cubic LaYAuZn (No. 216) | r2SCAN meta-GGA | ε$_1$ at 633 nm: -2.9 | imaginary permittivity ε″ at 633 nm: 13
WZ indium phosphide, phosphorus self-interstitial (P$_{i}$), defect formation energy minimized over growth conditions | r2SCAN+rVV10 with HSE06 band edges (remark: further charges may be stable) | E$_{form}$ (E$_F$ at midgap): 2.75 eV
orthorhombic Zr$_2$B$_3$ (No. 63) | r2SCAN meta-GGA | E$_f$: -0.9 eV per atom
Pb(111) in contact with B-terminated TiB$_2$(0001) | r2SCAN+rVV10 | work of separation: 2.15 J m-2 | adhesion work (no more than twice the surface energy of the metal): 0.93 J m-2 | θ$_c$: 0 deg | vertical distance across the interface: 2.43 Å
cubic TiNbZn$_4$ (No. 216) | TASK | near-Fermi-level density of states (DOS, window half-width ≈ 0.2 eV): 0.914 states/eV per atom
orthorhombic BeZnTe$_2$ (No. 33) | DFT-LDA | theoretical band gap E$_g$: 2.0 eV
tetragonal LaTeI (No. 129) | r2SCAN meta-GGA | atomic volume: 35 Å³/atom
orthorhombic CsCuCrF$_6$ (No. 74) | r2SCAN+U (remark: elastically unstable) | C11: 112 GPa | C12: 40.8 GPa | C13: 33.8 GPa | C22: 124 GPa | C23: 42.8 GPa | C33: 77.6 GPa